HSE06 run on Rh₃Co₂ [Cmmm] (remark: another spin order may be lower) finished: total moment μ_tot = 7.57 μB per formula unit